r²SCAN+U predicts that MgFe2AsO4 [C2/c] has an As NQCC (absolute value) of 245 MHz and a highest As NQR frequency of 123 MHz. r2SCAN meta-GGA predicts that MgScTa2N4 [P2/m] has a Sc NQCC (absolute value) of 1.04 MHz and a highest Sc NQR frequency of 0.206 MHz. r²SCAN+rVV10 gives GdBr₂F [No. 194] a Br NQCC (absolute value) of 13.1 MHz, a highest Br NQR frequency of 6.57 MHz, a main component V_zz of the EFG tensor at F of -6.32 ×10²¹ V/m² and an asymmetry parameter of the electric field gradient at F of 0.00. r²SCAN+rVV10 predicts that AcHIBr [No. 160] has a Br NQCC (absolute value) of 7.86 MHz and a highest Br NQR frequency of 3.93 MHz. r2SCAN meta-GGA gives SnInPd₄Ba₂ [No. 164] an In NQCC (absolute value) of 369 MHz, a highest In NQR frequency of 61.5 MHz, a main component V_zz of the EFG tensor at Sn of 14.7 ×10²¹ V/m² and an asymmetry parameter of the electric field gradient at Sn of 0.00. r²SCAN+rVV10 gives Tl₃I₂Cl [No. 15] a Cl NQCC (absolute value) of 2.96 MHz and a highest Cl NQR frequency of 1.51 MHz. r2SCAN meta-GGA gives Ga₆In₈Mg [No. 148] a Ga NQCC (absolute value) of 9.16 MHz and a highest Ga NQR frequency of 4.88 MHz. r2SCAN meta-GGA predicts that LaMg4Ni2 [Cmmm] has a Ni NQCC (absolute value) of 4.68 MHz and a highest Ni NQR frequency of 2.38 MHz.